Computed values

| crystal | space group | method | result |
|---|---|---|---|
| Na3Sc3Se8Te | R-3m, #166 | r2SCAN+rVV10 | energy above the convex hull 6 meV per atom; cohesive energy E_c 4.15 eV per atom; D_calc 4.39 g/cm^3; E_form (SOC) -1.471 eV per atom |
| K2CaSi4O10 | P-1 | r²SCAN | energy above the convex hull 0.0 meV per atom; cohesive energy E_c 5.96 eV per atom; D_calc 2.51 g/cm^3 |
| RbAgMg2Br6 | C2/c | r2SCAN+rVV10 | energy above the convex hull 107 meV per atom; cohesive energy E_c 3.07 eV per atom; D_calc 3.60 g/cm^3 |
| C17H11CoN3O4 | Pc | r2SCAN+rVV10 | energy above the convex hull 212 meV per atom; cohesive energy E_c 5.42 eV per atom; D_calc 1.77 g/cm^3 |
| FrLiCdSe2 | I-4m2 | r2SCAN+rVV10 | energy above the convex hull 0.0 meV per atom; D_calc 5.80 g/cm^3; E_form (SOC) -1.227 eV per atom |
| MnVO3 | P-1 | r2SCAN+U | energy above the convex hull 13 meV per atom; D_calc 4.82 g/cm^3 |
| radium iridium hydride (Ra3Ir2H12) | P-3m1, #164 | r²SCAN | energy above the convex hull 0.0 meV per atom; cohesive energy E_c 3.37 eV per atom; D_calc 7.16 g/cm^3; E_form (SOC) -0.626 eV per atom |
| KRb2SbSe4 | I-42m, #121 | r2SCAN+rVV10 | energy above the convex hull 8 meV per atom; cohesive energy E_c 3.05 eV per atom; D_calc 4.01 g/cm^3; E_form (SOC) -1.021 eV per atom |
| H2Ni3O10RaV2 | R-3m, #166 | r2SCAN+U | energy above the convex hull 0.0 meV per atom; D_calc 5.22 g/cm^3; E_form (SOC) -2.005 eV per atom |
| Li2WCl6 | R-3 | r2SCAN+U+rVV10 | energy above the convex hull 0.0 meV per atom; D_calc 3.52 g/cm^3 |
| scandium chromium oxide (ScCrO4) | C222_1, #20 | r2SCAN+U | energy above the convex hull 85 meV per atom; D_calc 3.51 g/cm^3 |
| B2BaO6Sc | C2/c, #15 | r²SCAN | energy above the convex hull 110 meV per atom; cohesive energy E_c 6.44 eV per atom; D_calc 3.72 g/cm^3 |